First-principles data

Crystal & Space group & Theory & Result \\
\hline
Cu3Se2S & Cmcm, No. 63 & DFT-r2SCAN & conventional cell volume (24 atoms) 444.2 Å³ \\
hexagonal SnNi3 & - & DFT-HSE06 & conventional cell volume (8 atoms) 99.79 Å³; volume per atom 12.47 Å³ \\
GaIn3PSb2As & Pm & DFT-r2SCAN & conventional cell volume 234.9 Å³; number of formula units Z 1 \\
tetragonal GeS2 & I-42d & DFT-HSE06 & conventional cell volume (12 atoms) 295.3 Å³ \\
Hg2TeI2 & Cc, No. 9 & DFT-HSE06 & conventional cell volume (20 atoms) 834.0 Å³; volume per atom 41.70 Å³ \\
Sn2CaCl6 & R-3m, No. 166 & r²SCAN+rVV10 & conventional cell volume (hexagonal axes, Z = 3) 777.6 Å³ \\
Zn2AgLi & Fm-3m, No. 225 & revTPSS & conventional cell volume (Z = 4) 226.8 Å³ \\
Hf2TiGe2 & P4/mbm & DFT-r2SCAN & conventional cell volume 179.0 Å³; number of formula units Z 2 \\
Ga4NAs2P & R3m, No. 160 & PET-OMat-S (machine-learned potential) & conventional cell volume (hexagonal axes) 478.6 Å³; number of formula units Z 3; volume per atom 19.94 Å³ \\
Pd2Rh & R-3m, No. 166 & DFT-r2SCAN & conventional cell volume (hexagonal axes) 265.5 Å³; number of formula units Z 6 \\
Hf5SiN8 & F-43m, No. 216 & SevenNet-0+D3(BJ) (machine-learned potential) & conventional cell volume 682.9 Å³; number of formula units Z 4 \\
In2Ag2GeSe6 & Cc, No. 9 & DFT-r2SCAN & conventional cell volume 1182 Å³; number of formula units Z 4; volume per atom 26.87 Å³ \\